Calculated properties

| Crystal | Space group | Method | Al 3p PDOS per atom integrated over occupied states | Al 3p-band center vs. EF (occupied states) [eV] |
|---|---|---|---|---|
| Al7Zn5La | No. 44 | DFT (r2SCAN) | 2.4 | -4.22 |